TaAg3Eu2N4 in No. 15 / PBE+U / volume of the conventional unit cell: 727.2 Å³ / number of atoms in the cell: 40
Nb2BN in No. 63 / r2SCAN / volume of the conventional unit cell (Z = 4): 176.6 Å³
PdFeAs2Se2 in No. 4 / PBEsol / volume of the conventional unit cell (Z = 2): 199.9 Å³ / volume per atom: 16.66 Å³
Sn2In2Sr3 in No. 12 / r2SCAN / volume of the conventional unit cell: 477.8 Å³ / number of formula units Z: 2 / volume per atom: 34.13 Å³